Simulation summary

- tetragonal CaFe2S4 (space group I4/m, #87): r²SCAN net moment 0.00 μB/formula unit
- Ba2Cu2CoO2S2 (space group I4/mmm): r²SCAN net moment 0.00 μB/formula unit
- orthorhombic FOTb (space group Cmme, #67): r²SCAN (remark: doubtful: the cell isn't fully relaxed) total magnetic moment per formula unit 0.00 μB
- monoclinic Hf4V (space group C2/m, #12): HSE (remark: another spin order may be lower) total spin moment 2.35 μB per formula unit
- orthorhombic Cu4GaIr (space group Cmmm, #65): GGA-PBE magnetic moment 0.00 μB/formula unit
- tetragonal AlGaIn2P4 (space group I-4, #82): r²SCAN total magnetic moment per formula unit 0.00 μB
- trigonal Ni2Pd (space group P-3m1, #164): AM05 net moment 1.74 μB/formula unit
- orthorhombic Pd2RhSbTe2 (space group Pnma, #62): r²SCAN magnetic moment 0.00 μB/formula unit
- orthorhombic CdGa4N4O (space group Cmc2_1, #36): r²SCAN magnetic moment 0.00 μB per formula unit
- monoclinic Br4Cl2Cs2ErIn (space group P2_1/c, #14): r²SCAN+rVV10 (remark: 4f moments left out) magnetic moment 0.00 μB/formula unit
- monoclinic CaFeOS (space group P2_1, #4): HSE magnetic moment per formula unit 0.00 μB
- hexagonal FeNi5 (space group P-62m, #189): r²SCAN (remark: another spin order may be lower) total spin moment per formula unit 6.50 μB
- monoclinic FeH4MnO4 (space group P2/m, #10): r²SCAN+rVV10 (remark: not the ground state) total magnetic moment 9.0 μB per formula unit
- awaruite (FeNi3): LDA magnetic moment 4.65 μB per formula unit
- monoclinic CsSbSe2 (space group Cm, #8): r²SCAN magnetic moment 0.00 μB/formula unit
- AlGeSe (space group R-3m): rev-vdW-DF2 net magnetic moment 0.00 μB per formula unit
- monoclinic F4NaPd (space group P2_1/c, #14): r²SCAN magnetic moment 0.00 μB/formula unit
- tetragonal SiTi2Zr (space group I4/mmm, #139): r²SCAN magnetic moment per formula unit 0.00 μB
- orthorhombic AgMoO5Sc (space group Cmce, #64): r²SCAN magnetic moment 0.00 μB per formula unit
- orthorhombic lead antimonate (Pb2Sb2O7) (space group Ima2, #46): GGA-PBEsol magnetic moment 0.00 μB/formula unit
- monoclinic MnNi2 (space group Cm, #8): r²SCAN magnetic moment 0.21 μB per formula unit
- tetragonal Ag7Mg (space group P4/mmm, #123): r²SCAN total spin moment per formula unit 0.00 μB
- Ca2CoCrO5 (space group Cc): r²SCAN magnetic moment 0.02 μB/formula unit
- orthorhombic Ag2Al2Ti (space group Cmmm, #65): r²SCAN magnetic moment per formula unit 0.00 μB